Simulation summary

r²SCAN+rVV10 with HSE06 band edges run on dehydroxylated pyrophyllite (Al2Si4O11) (P-1), Ti on Al's site finished: zero-phonon line for hole capture in charge state 0 = 3.22 eV, Franck–Condon shift for hole capture at charge 0 = 1.10 eV, mean phonon energy ħω for hole capture at q = 0 = 101 meV, Huang–Rhys factor (lower bound) for hole capture in the 0 charge state = 10.9, classical barrier for nonradiative hole capture in charge state 0 = 1.02 eV, vertical emission energy for radiative hole capture by the 0 state = 2.12 eV
r²SCAN+rVV10 run on C6H14O5 (P21) finished: m_e* = 3.20 m₀
r²SCAN run on EuPtSn (Pnma) finished: D(E_F) with spin-orbit interaction = 1.12 per eV per atom
r²SCAN run on tetragonal AgNiBaP (P4/nmm, tetragonal) finished: C11 = 108 GPa, C12 = 27.6 GPa, C13 = 31.2 GPa, C33 = 80.6 GPa, C44 = 9.6 GPa, C66 = 37.2 GPa
the study of adsorption in HSE06+D4 (starting from r²SCAN's structures) run on Nb4MoC4 (I4/m), (001) surface finished: ΔE_ads of H (HSE06-D4) = -0.88 eV, ΔE_ads of N (HSE06-D4) = -1.96 eV, HSE06+D4 adsorption energy difference (H minus N) = 1.082 eV
r²SCAN run on La5C2Cl9 (P-1) finished: occupation n_5d per La atom = 1.6, occupation n_4f per La atom = 0.2, centroid of the occupied La 4f PDOS (E_VBM = 0) = -2.37 eV, occupation n_2p per C atom = 3.1, centroid of the occupied C 2p PDOS (E_VBM = 0) = -2.40 eV, occupation n_3p per Cl atom = 5.4
HSE run on cubic RhSr2(1 1 0) surface (Fm-3m, cubic), slab thickness = 10.2 Å finished: calculated band gap = 0.00 eV
r²SCAN run on orthorhombic VSrKO4 (P2_12_12_1, orthorhombic), evaluated at temperature T = 300 K finished: median phonon mean free path for heat conduction = 8.4 nm, median group velocity v_g of the heat carriers = 2.7 km/s, median lifetime of heat-carrying phonons = 3.1 ps
r²SCAN+rVV10 run on rhombohedral In2BiCsCl6 (R3, rhombohedral) finished: calculated min. direct gap = 3.01 eV, calculated electronic band gap E_g with SOC included = 2.26 eV
r²SCAN+rVV10 run on cubic K2SnCl6(100) with a cubic Ni3Ge(100) overlayer, fit 2 (remark: this method failed a lab check: work of separation) finished: work of interfacial separation = 0.606 J/m2
r²SCAN+U run on langbeinite K2Ni2S3O12 (remark: the magnetic order is undecided) finished: total magnetic moment per atom = 0.00 μ_B/atom
r²SCAN and r²SCAN+rVV10 run on triclinic Ba2Se3S (P1, triclinic) (remark: signs depend on the cell's orientation) finished: r62 = -0.18 pm/V, r33 = 0.14 pm/V, r41 = -0.13 pm/V, r52 = 0.09 pm/V, r43 = 0.08 pm/V, r32 = 0.00 pm/V
r²SCAN run on trigonal Al2YbGe2 (P-3m1, trigonal) finished: calculated electronic band gap E_g with SOC included = 0.00 eV
r²SCAN run on monoclinic YLi2SiN3 (C2/m, monoclinic) finished: total magnetic moment per atom = 0.00 μ_B/atom
r²SCAN+rVV10 run on tetragonal Th2N2Te(101) with a triclinic Fe3Al2Si3(001) overlayer finished: work of interfacial separation = 2.20 J/m2, shortest interfacial contact distance = 1.91 Å, interface dipole potential = 2.22 eV
r²SCAN run on rhombohedral BaGe7P12(10-11) surface (R-3, rhombohedral), top layer Ge, then P, from the bulk band edges finished: surface electron affinity (EA) = 4.01 eV
HSE run on monoclinic SrHfAs2O8 (C2/m, monoclinic) finished: calculated band gap = 5.87 eV
optB88-vdW run on tetragonal AgPt2Sc (P4/mmm, tetragonal) finished: enthalpy of formation = -0.79 eV/atom
r²SCAN run on zinc-blende GaAs (F-43m), vacancy of Ga next to interstitial Li (remark: the atom fills the vacancy; v_Ga can rearrange into a lower defect) finished: pairing energy (energy released on pairing) for Vac(Ga)³⁻ + Li(i)⁺ → (Vac(Ga)-Li(i))²⁻ = 2.26 eV
r²SCAN run on triclinic Sr2BaSi3O9 (P-1, triclinic), evaluated at temperature T = 600 K finished: 50% thermal conductivity accumulation frequency = 50 cm⁻¹, 90% thermal conductivity accumulation frequency = 362 cm⁻¹
GGA-PBEsol run on Mo2PtCo (Pmm2) finished: volume = 13.8 Å^3/atom
r²SCAN shifted to the HSE06 gap run on α-rhombohedral B finished: static index of refraction (electronic only) = 2.95, electronic dielectric constant = 8.72, optical constant n at 589 nm = 3.12, long-wavelength Δn = 0.366, Δn at 589 nm = 0.437, absorption threshold for vertical transitions at α = 1 μm⁻¹ = 3.35 eV; vs experiment: B (beta-rhombohedral, R-3m): electronic permittivity 8.4 (polycrystal, short-wavelength side of the 21 um absorption band); B (phase not stated): refractive index 3.2 (at 1000 nm)
r²SCAN run on Co2PtPd (P4/mmm) finished: lowest zone-center optical phonon frequency (negative if imaginary) = 115.5 cm⁻¹
r²SCAN+rVV10 run on GaAlTeS (P3m1) finished: in-plane (ab) hole effective mass = 0.32 m₀